Simulation summary

tetragonal Li2ZnAt4 (space group I-42m) was studied in r²SCAN shifted to the HSE06 gap + spin-orbit coupling, where its theoretical absorption onset energy minus bandgap equals 0.03 eV, its threshold energy for direct absorption of 10 per micrometer equals 3.27 eV, its direct optical absorption coefficient α at λ = 589 nm equals 0.00 per μm and its limiting efficiency of a 0.5-micrometre-thick solar cell based on the direct absorption spectrum equals 13.5 %.

triclinic Mn23FeO32 (space group P-1) was studied in r²SCAN+U shifted to the HSE06 gap, where its theoretical absorption onset energy minus bandgap equals 0.10 eV, its threshold energy for direct absorption of 10 per micrometer equals 3.35 eV, its direct optical absorption coefficient α at λ = 589 nm equals 0.00 per μm and its limiting efficiency of a 0.5-micrometre-thick solar cell based on the direct absorption spectrum equals 9.1 %.